Task: estimate the r2SCAN result for a film of crystalline WZrN2 on amorphous Al2O3, with 2 interfacial O atoms per nm² (remark: a learned potential made the glass).
Answer: separated-electrode WF 5.110 eV and unrelaxed interfacial separation energy per unit area 2.171 J m⁻²